Calculations on CsCl-type CsBr in Pm-3m with DFT-LDA yield a volume of the conventional unit cell of 70.59 Å³ and a number of formula units Z of 1.
Calculations on LuNiAl2 in Cmcm with r²SCAN yield a volume of the conventional unit cell (Z = 4) of 267.8 Å³.
Calculations on Os5ZnB4 in P-6m2 with GGA-PBE yield a volume of the conventional unit cell of 112.6 Å³ and a number of atoms in the cell of 10.
With r²SCAN, we obtain for O7 Pd1 Pr2 Sn1 in Imma a volume of the conventional unit cell (44 atoms) of 588.3 Å³.
Calculations on FeSi-type CoSi with r²SCAN yield a volume of the conventional unit cell of 84.21 Å³ and a number of atoms in the cell of 8.
With GGA-PBEsol, we obtain for Ba1 Br2 N2 Sr3 in Pm a volume of the conventional unit cell of 199.8 Å³, a number of formula units Z of 1 and a volume per atom of 24.98 Å³.
Calculations on pyrite-type NiSe2 in Pa-3 with r²SCAN+rVV10 yield a volume of the conventional unit cell of 215.2 Å³, a number of formula units Z of 4 and a volume per atom of 17.93 Å³.
With GGA-PBEsol, we obtain for Ag2CuSn in P3m1 a volume of the conventional unit cell of 69.99 Å³ and a number of formula units Z of 1.
With GGA-PBEsol, we obtain for O1 Sr1 in P63/mmc a volume of the conventional unit cell of 79.38 Å³ and a number of formula units Z of 2.
With r²SCAN+rVV10, we obtain for Al2 Co1 Se4 in P21/c a volume of the conventional unit cell (28 atoms) of 632.0 Å³.
Calculations on Al1 Bi1 Cu2 Se4 in I-42m with r²SCAN yield a volume of the conventional unit cell of 391.6 Å³ and a number of formula units Z of 2.
Calculations on O1 Si1 Zr3 in Cmcm with r²SCAN yield a volume of the conventional unit cell (20 atoms) of 330.0 Å³.
Calculations on Cu3 P1 S3 Se1 in Pmn21 with r²SCAN+rVV10 yield a volume of the conventional unit cell of 282.4 Å³, a number of formula units Z of 2 and a volume per atom of 17.65 Å³.
Calculations on TiWCr2N2 in P4mm with r²SCAN+rVV10 yield a volume of the conventional unit cell (6 atoms) of 61.96 Å³.
With MN15, we obtain for Cu1 Rh1 Sn1 Ti1 in F-43m a volume of the conventional unit cell (Z = 4) of 239.4 Å³ and a volume per atom of 14.96 Å³.
Calculations on TaZr3SnO10 in R3m with r²SCAN yield a volume of the conventional unit cell (hexagonal axes) of 502.1 Å³, a number of atoms in the cell of 45 and a volume per atom of 11.16 Å³.